First-principles data

r2SCAN+U predicts that SrNi₂(PO₄)₂·2H₂O (#12) has a magnetic moment of 0.00 μB/formula unit.
r²SCAN predicts that SiC₃ (#216) has a magnetic moment of 0.00 μB/formula unit.
MS2 gives MgCd₂CoO₄ (#160) (remark: not the ground state) a magnetic moment of 2.96 μB/formula unit.
r²SCAN predicts that Mn₂AuC (#166) has a magnetic moment of 0.00 μB/formula unit.
r2SCAN+rVV10 predicts that In₂GeSe₅ (#14) has a magnetic moment of 0.00 μB/formula unit.
WC gives VRuPt₂ (#123) a magnetic moment of 0.25 μB/formula unit.
PBE+U predicts that RbTlNiO₂ (#66) (remark: another spin order may be lower) has a magnetic moment of 2.0 μB/formula unit.
r²SCAN predicts that LaTiOsO₆ (#12) has a magnetic moment of 0.00 μB/formula unit.
PBE0 predicts that silicon dioxide (#122) has a magnetic moment of 0.00 μB/formula unit.
r²SCAN gives NaCd₂AlTe₄ (#121) a magnetic moment of 0.00 μB/formula unit.
r²SCAN predicts that Zr₆FeRh₅ (#65) has a magnetic moment of 0.00 μB/formula unit.
r2SCAN+rVV10 predicts that RhSiSb (#166) has a magnetic moment of 0.00 μB/formula unit.
HSE06 gives Mg₃BiSb (#156) a magnetic moment of 0.00 μB/formula unit.
r2SCAN+rVV10 gives Nd₆Ge₃S₁₄ (#143) (remark: 4f moments left out) a magnetic moment of 0.00 μB/formula unit.
PBEsol predicts that Co₁₀NiPtAl₄ (#44) (remark: another spin order may be lower) has a magnetic moment of 12.78 μB/formula unit.
r2SCAN+D4 gives SeBrF (#4) a magnetic moment of 0.00 μB/formula unit.
LDA gives NiAuPd₃Ag (#187) (remark: another spin order may be lower) a magnetic moment of 0.99 μB/formula unit.
PBEsol gives CsRbNp₂Cu₂S₆ (#38) (remark: another spin order may be lower) a magnetic moment of 6.0 μB/formula unit.
r2SCAN+rVV10 predicts that AgZn3GaS5 (P1) has a magnetic moment of 0.00 μB/formula unit.
MGGAC predicts that Ni₂Ta₄S₇O₅ (#38) (remark: another spin order may be lower) has a magnetic moment of 1.53 μB/formula unit.
r²SCAN gives L12 MnPd₃ (remark: other calculations of this phase find no net moment) a magnetic moment of 4.96 μB/formula unit.
r²SCAN gives FeInUS₃ (#63) a magnetic moment of 1.00 μB/formula unit.
HSE06 predicts that CaMnSe₂O₈ (#12) (remark: another spin order may be lower) has a magnetic moment of 5.00 μB/formula unit.
r²SCAN predicts that Gd₅Mg₂Ag₁₀Cd₃ (#139) has a magnetic moment of 38.68 μB/formula unit.